crystal & symmetry & theory & remark & magnetic moment [μB per formula unit] \\
\hline
cubic ZrBa6O8 & Fm-3m, #225 & r2SCAN+rVV10 & - & 0.00 \\
triclinic Mg(ClO4)2·2H2O & P-1, #2 & HSE06+D3 & - & 0.00 \\
triclinic CaN6 & P-1, #2 & r²SCAN & - & 0.00 \\
monoclinic Be5Cd24GeSe30 & C2, #5 & HSEsol & - & 0.00 \\
orthorhombic Bi2Sr2S5 & Pnma, #62 & r²SCAN & - & 0.00 \\
orthorhombic Cr7C3 & - & r2SCAN0 & - & 4.0 \\
trigonal Co2Ru & P-3m1, #164 & PBE & not the ground state & 2.74 \\
rhombohedral Fe3MnHf2 & R-3m, #166 & r²SCAN & - & 7.2 \\
trigonal Cd2SrAs2 & P-3m1, #164 & r²SCAN & - & 0.00 \\
trigonal Hf11N12 & P-3m1, #164 & PBEsol & - & 0.00 \\
Cs2Pd3Hg4Pb & R-3m & r²SCAN & - & 0.00 \\
orthorhombic MnEuO3 & - & RPBE & - & 2.96 \\
tetragonal BaSiO3 & I41/a, #88 & HSE06 & - & 0.00 \\
hexagonal NbSeCl & P63mc, #186 & r2SCAN+rVV10 & - & 0.00 \\
rhombohedral MnCaSe2 & R-3m, #166 & r2SCAN+rVV10 & - & 0.00 \\
Co3NiGeSi3 & Amm2 & PBEsol & another spin order may be lower & 1.14 \\